[r2SCAN+rVV10] Nb₂SiTe₄ (P2/m): real part ε_1 of the complex permittivity for 633 nm light = 14, imaginary part of the dielectric function at 633 nm = 11
[r2SCAN shifted to the HSE06 gap] YBiO₂S (P3m1): threshold energy for direct absorption of 1 per micrometer = 3.79 eV, calculated optical absorption onset relative to E_g = 0.47 eV, threshold energy for direct absorption of 10 per micrometer = 3.85 eV, optical absorption coefficient for vertical transitions at a wavelength of 589 nm = 0.00 per μm, ideal PCE at 0.5 μm absorber thickness (direct transitions only) = 0.3 %
[PBEsol+DMFT at 600 K with a fixed double counting] Ca₃Ti₂VN₆ (P3̄m1), double counting: fixed, bands: pbesol, kelvin: 600: smaller of the magnetic-ion shares of the valence and conduction band edge states in DMFT, taken as 0 when no gap exists or a wide band sets it = 0.00 %
[r2SCAN + spin-orbit coupling] Rb₃NaBe₂F₈ (P3̄m1), mobile electrons: Seebeck coefficient at 900 K and a carrier concentration of 1e+18 cm⁻³ = -554 μV K⁻¹, Seebeck coefficient at 900 K and a carrier concentration of 1e+19 cm⁻³ = -357 μV K⁻¹, Seebeck coefficient at 900 K and a carrier concentration of 1e+20 cm⁻³ = -172 μV K⁻¹
[r2SCAN meta-GGA] MnCuGa (P6₃/mmc): magnetization M = 0.00 Bohr magnetons per atom
[r2SCAN meta-GGA] Sr₂Bi₃ (Pnna), (001)-oriented surface, 6.6 Å slab: work function Φ = 3.58 eV
[r2SCAN+rVV10] CaSn₂Sb₂ (R3̄m), tin-119 Mössbauer spectra: δ_IS (Sn, rel. to CaSnO₃ or SnO₂) = 2.78 mm/s, Sn quadrupole splitting = 0.31 mm/s, V_zz(Sn) = -3.72 ×10²¹ V/m², η_Q(Sn) = 0.00
[r2SCAN meta-GGA] V₃Co (Pm3̄n), at 300 kelvin: phonon frequency below which 50% of the heat is carried = 175 cm-1, phonon frequency below which 90% of the heat is carried = 265 cm-1
[r2SCAN+U shifted to the HSE06 gap] triple perovskite Ba₃NiNb₂O₉: refractive index in the long-wavelength limit = 2.15, ε_inf = 4.63, n(589 nm) = 2.21, zero-frequency electronic birefringence Δn(0) = 0.020, birefringence Δn at 589 nm = 0.022, Abbe value = 28
[r2SCAN+U] Ce2(SeO3)3 (Pnma): magnetization M = 0.14 Bohr magnetons per atom
[r2SCAN+rVV10] C₂H₁₄N₂O₁₆P₄Sc₂ (P2/c): electron effective mass = 15.00 mₑ
[r2SCAN meta-GGA] Zr₃C₂ (R3̄m), at the lattice parameters of Ta₃C₂: electronic density of states near the Fermi level (within about 0.2 eV) = 0.364 states/eV per atom, ħω_p (directional average) = 3.438 eV, unscreened plasma energy in the basal plane = 3.448 eV, c-axis Drude plasma frequency = 3.416 eV, mean ρ_0 × λ over crystal directions = 19.38 10⁻¹⁶ Ω m², basal-plane resistivity scaling figure of merit (ρ_0λ) = 19.36 10⁻¹⁶ Ω m²